DFT results

At the PBEsol level, CoNi6Pd (space group No. 166) (remark: another spin order may be lower) shows a net moment per formula unit of 5.54 μB.

At the r²SCAN+rVV10 level, Rb2MnI6 (space group I4/m) shows a net moment per formula unit of 3.05 μB.

At the AM05 level, AlFeRh2 (space group No. 123) (remark: other calculations of this phase find no net moment) shows a net moment per formula unit of 4.18 μB.

At the r²SCAN level, Pr2PdO4 (space group Cmce) (remark: 4f moments left out) shows a net moment per formula unit of 0.00 μB.

According to HSE06, F4FeK (space group No. 63) has a net moment per formula unit of 0.00 μB.

At the r²SCAN level, As3Mg2NbNi3 (space group No. 44) shows a net moment per formula unit of 0.00 μB.

At the r²SCAN+rVV10 level, MnPt4Sc (space group No. 216) (remark: another spin order may be lower) shows a net moment per formula unit of 4.63 μB.

According to r²SCAN+rVV10, Mg5(OH)10·18H2O (space group No. 1) has a net moment per formula unit of 0.00 μB.